- NpSrNa2O4 (P2/m): r2SCAN CBM effective mass 3.40 m_0